formula; symmetry; system; theory; result
C₇H₇N₃O₂S; P1̄, triclinic; -; r2SCAN+rVV10; "dE_g/dP -88.6 meV/GPa; computed volume deformation potential of the band gap a_V 1.05 eV; computed direct-gap volume deformation potential a_V 1.01 eV; hydrostatic bulk modulus 11.9 GPa"
BaMg₂Cd₄; Pnma, orthorhombic; -; DFT (r2SCAN); computed energy gap 0.00 eV
beta-InSe; P6₃/mmc, hexagonal; substitutional Sb impurity at the Se site, at the defect's most favorable μ limit; r2SCAN+rVV10 with HSE06 band edges; "formation energy (charge +1, Fermi level at VBM) 1.79 eV; formation energy (charge 0, Fermi level at VBM) 1.25 eV; formation energy (charge -1, Fermi level at VBM) 1.58 eV"
FeCoAlB2; Amm2; -; r2SCAN + spin-orbit coupling; "hardness parameter κ 1.15; theoretical (BH)_max 64 kJ/m³; spin-only magnetisation 0.57 T"
Hf2FeIr3; Cmmm; -; AM05; "near-Fermi-level density of states (DOS, window half-width ≈ 0.2 eV) 0.852 states/eV per atom; spin polarization ratio near the Fermi energy -54.58 %; max. atomic spin moment m_s 2.471 μB"
ScSbSe₃; R3m, rhombohedral; temperature: 600, bands: hse06, carriers: electrons, doping: 19; AMSET without the carriers' screening of phonons (r2SCAN's bands fitted to HSE06's, with spin-orbit coupling); "AMSET-calculated electron mobility μ_e at 600 K 13 cm²/(V s); electron drift mobility along the second-best axis at T = 600 K from AMSET 16 cm²/(V s); ratio of POP to total scattering rate for electrons in the pristine crystal at T = 600 K 90 %; Fröhlich scattering rate for electrons in the pristine material at 600 K 186.7 per ps; electron mobility at n = 10¹⁹ cm⁻³ and 600 K (AMSET) 12 cm²/(V s); electrical conductivity at an electron concentration of 10¹⁹ cm⁻³ and 600 K (AMSET) 19 S/cm"
Sc₃CuZn; Cmcm, orthorhombic; -; DFT (r2SCAN); formation enthalpy -0.24 eV per atom
CaCuP; P6₃/mmc, hexagonal; missing Ca atom; hybrid DFT (HSE06); "(0/−1) CTL above the VBM 0.01 eV; (0/−1) CTL below the CBM 0.40 eV; (−1/−2) CTL above the VBM 0.04 eV; (−1/−2) CTL below the CBM 0.37 eV"